Q: What does r2SCAN meta-GGA give for tetragonal MoAu₂O₄ [P4₂/mcm]?
A: The ΔHf is -1.08 eV per atom.

Q: What does DFT (PBEsol) give for tetragonal Al₂NiB₂ [P4/mbm]?
A: The ΔHf is -0.20 eV per atom.

Task: estimate the r2SCAN meta-GGA result for hexagonal thorium(IV) selenide (ThSe₂) [P6̄2m].
Answer: ΔHf -2.01 eV per atom

Task: estimate the r2SCAN meta-GGA result for orthorhombic AlV₁₁ [Immm].
Answer: ΔHf -0.08 eV per atom

Task: estimate the HSE06 hybrid DFT result for MgSnSe2 [R-3m] (remark: doubtful: it includes the strain energy of another functional's geometry).
Answer: ΔHf -0.84 eV per atom

Task: estimate the r2SCAN meta-GGA result for LaCoGe [P4/nmm].
Answer: ΔHf -0.60 eV per atom

Q: What does r2SCAN meta-GGA give for monoclinic Ag₂P₂O₇ [C2/m]?
A: The ΔHf is -1.56 eV per atom.

Q: What does r²SCAN+rVV10 give for monoclinic PtSrBa [C2/m]?
A: The ΔHf is -0.64 eV per atom.

Q: What does optB88-vdW give for monoclinic Rb₄GeP₄S₁₂ [C2/c]?
A: The ΔHf is -0.74 eV per atom.

Q: What does r2SCAN meta-GGA give for orthorhombic Pb₂CsF₇ [Cmmm]?
A: The ΔHf is -2.43 eV per atom.

Task: estimate the r²SCAN+rVV10 result for trigonal zinc monoselenide (ZnSe) [P3̄m1].
Answer: ΔHf -0.60 eV per atom
Measurements on ZnSe (zincblende, F-43m) find a formation enthalpy of -163.2 kJ/mol (300 K).

Q: What does r²SCAN+D4 give for rhombohedral ordered Bi₂Se₁.₅S₁.₅ [R3m]?
A: The ΔHf is -0.44 eV per atom.

Task: estimate the r2SCAN meta-GGA result for trigonal AlCo₂Si₂ [P3̄m1].
Answer: ΔHf -0.47 eV per atom

Task: estimate the PET-OMAD-S (machine-learned potential) result for tetragonal Pd₂Ta₃ [I4/mmm].
Answer: ΔHf -0.31 eV per atom

Q: What does HSE06 hybrid DFT give for In2Ga2SbAs3 [P4mm]?
A: The ΔHf is -0.01 eV per atom.

Task: estimate the HSE06 hybrid DFT result for cubic BaTeF₆ [Fm3̄m].
Answer: ΔHf -2.83 eV per atom

Q: What does r2SCAN meta-GGA give for Pt4Ga3Ge [Pm]?
A: The ΔHf is -0.66 eV per atom.

Task: estimate the r2SCAN meta-GGA result for monoclinic V₃TiO₈ [Cm].
Answer: ΔHf -2.79 eV per atom

Q: What does r2SCAN meta-GGA give for orthorhombic Zn₇AuCu₅ [Imm2]?
A: The ΔHf is -0.07 eV per atom.

Task: estimate the DFT (PBEsol) result for LaRh2Si2O [I4/mmm].
Answer: ΔHf -1.51 eV per atom

Task: estimate the r²SCAN+rVV10 result for monoclinic SnK₂S₄ [C2/m].
Answer: ΔHf -0.90 eV per atom

Task: estimate the r²SCAN+rVV10 result for trigonal Sc₄Cs₂S₅ [P3̄m1].
Answer: ΔHf -1.85 eV per atom

Task: estimate the HSE06 hybrid DFT result for cubic PdIrYLa [F4̄3m] (remark: doubtful: it includes the strain energy of another functional's geometry).
Answer: ΔHf -0.88 eV per atom

Q: What does DFT (PBEsol) give for orthorhombic InGdBa₂Te₅ [Cmc2₁]?
A: The ΔHf is -1.31 eV per atom.